Simulation summary

| crystal | symmetry | system | functional | remark | result |
|---|---|---|---|---|---|
| C3H12B5NO10 | P-1, no. 2 | - | r²SCAN+rVV10 | - | average electron effective mass 0.95 m0 |
| Ir3Lu2Si5 | Ibam, no. 72 | - | r2SCAN meta-GGA | - | shortest Ir–Si bond length 2.30 Å; shortest Lu–Si bond length 2.91 Å |
| RhTe6V2 | C2/m, no. 12 | - | r²SCAN+rVV10 | - | Drude plasma energy ħΩ_p 1.88 eV; root-mean-square Fermi velocity 3.96 ×10⁵ m/s; resistivity–mean free path product (ρλ) 60.0 ×10⁻¹⁶ Ω m²; ħω_p,min 0.89 eV; maximum plasma frequency 2.66 eV; ρλ along the most favorable axis 33.0 ×10⁻¹⁶ Ω m² |
| CrPSe4 | P-1, no. 2 | - | r²SCAN+rVV10 | - | Pugh's ratio B/G 1.68; longitudinal elastic wave velocity (vl) 2.81 km s⁻¹; shear wave velocity 1.62 km s⁻¹; mean acoustic wave velocity 1.80 km s⁻¹; Debye temperature 183 K; minimum lattice thermal conductivity 0.39 W m⁻¹ K⁻¹ |
| Nb5O12TaZr2 | P1, no. 1 | - | DFT (PBEsol) | doubtful | one-third of the trace of the high-frequency dielectric tensor 7.341; polarization-averaged long-wavelength refractive index 2.709 |
| Sr2Bi3O6 | Amm2 | - | a learned potential, on a structure that the potential relaxed and DFT didn't | - | V_MLIP (MLIP-relaxed geometry, not DFT-relaxed) 18.12 Å³/atom; MLIP formation energy (MLIP-relaxed structure, no DFT relaxation) -1.918 eV atom⁻¹; MLIP energy above competing phases (MLIP-relaxed structure, no DFT relaxation) 19 meV/atom |
| BFS | Amm2, no. 38 | - | PET-MAD-S 1.6+D3(BJ) (machine-learned potential) | - | lowest optical phonon frequency at Γ (imaginary shown as negative) 79.03 cm^-1 |
| RbAsF6 (rubidium hexafluoroarsenate(V)) | R-3, no. 148 | - | r2SCAN meta-GGA | - | ν of the strongest IR band 673 cm^-1; intensity of the strongest IR band 633 km/mol; total infrared absorption intensity 1411 km/mol; maximum polar-mode LO frequency ωLO 729 cm^-1 |
| NdOF (neodymium oxide fluoride) | Pnma, no. 62 | - | r2SCAN meta-GGA | - | square root of the per-axis mean-square displacement (MSD) of Nd at 298 K 0.070 Å; square root of the per-axis mean-square displacement (MSD) of O at 298 K 0.081 Å; square root of the per-axis mean-square displacement (MSD) of F at 298 K 0.115 Å |
| P2PbZn | I-42d, no. 122 | (001) in-plane biaxial strain of +1% | r2SCAN meta-GGA | without LO-TO splitting | ω_max(Γ) 328 cm^-1 |
| HfPtCuGa | F-43m | - | r2SCAN meta-GGA | - | mean atomic volume 15.6 Å³/atom |
| Cd3Se7Zn4 | R3m, no. 160 | - | DFT-LDA | - | calculated Eg (direct) 0.446 eV |
| MgN3O9 | Cc, no. 9 | - | r2SCAN meta-GGA | - | C11 17.6 GPa; C12 1.7 GPa; C13 7.4 GPa; C22 22.9 GPa; C23 7.1 GPa; C33 17.2 GPa |
| DyPtSn | P-62m | - | r2SCAN meta-GGA | - | reflectance at 450 nm 41 %; reflectance at 550 nm 49 %; reflectance at 633 nm 55 %; reflectance at 650 nm 56 % |
| ordered Ga0.25Al0.75N | Pmn21, no. 31 | - | r2SCAN meta-GGA | - | ρ 4.03 g/cc; energy above the lowest-energy combination of other phases 2 meV/atom; atomisation energy per atom 5.48 eV atom⁻¹ |
| CuMg3Rh2Y3 | P-62m, no. 189 | - | r2SCAN meta-GGA | - | number of 4d electrons per yttrium atom in filled states 2.2; yttrium 4d band centre (filled states only, Fermi level at zero) -2.08 eV; number of 4d electrons per rhodium atom in filled states 8.6; rhodium 4d band centre (filled states only, Fermi level at zero) -2.32 eV; number of 3d electrons per copper atom in filled states 9.8; copper 3d band centre (filled states only, Fermi level at zero) -3.31 eV |
| Pb2In(PO4)(P2O7) | P21/c | - | r²SCAN shifted to the HSE06 gap + spin-orbit coupling | - | optical absorption edge at 1 μm⁻¹ (direct transitions only) 5.37 eV; calculated E_onset − Eg 0.01 eV; optical absorption edge at 10 μm⁻¹ (direct transitions only) 5.55 eV; α at 589 nm (direct transitions only) 0.00 per μm; theoretical maximum power conversion efficiency of a 0.5 μm thick solar cell from direct absorption 0.0 % |
| Br6GePbSn | P42nm, no. 102 | - | r²SCAN+rVV10 | - | energy above hull (E_hull) 61 meV/atom; atomisation energy per atom 2.92 eV atom⁻¹; ρ 4.72 g/cc; ΔEf with SOC -0.719 eV atom⁻¹ |
| Cu2Sb2Se5 | C2/m | - | r²SCAN+rVV10 | - | ΔEf -0.17 eV atom⁻¹ |
| O6SrTi2Zn | C2/c, no. 15 | - | r2SCAN meta-GGA | - | shortest Ti–O bond length 1.78 Å; shortest Zn–O bond length 1.92 Å; shortest Sr–O bond length 2.51 Å |
| GaLaNi | C2/m, no. 12 | - | r2SCAN meta-GGA | - | C11 91.8 GPa; C12 55.5 GPa; C13 30.3 GPa; C22 150 GPa; C23 46.6 GPa; C33 109 GPa |
| Nb2Ru3Zn2 | C2/m | 99Ru Mössbauer spectrum | r2SCAN meta-GGA | - | mean isomer shift δ with respect to metallic ruthenium -0.18 mm/s |
| Ga2Ge2Sr | P-3m1, no. 164 | - | r2SCAN meta-GGA | - | mean atomic volume 23.2 Å³/atom |
| AuCdCsS2 | Cmme, no. 67 | r2SCAN+rVV10 optimized structure | B3LYP | - | calculated Eg (direct) 3.73 eV |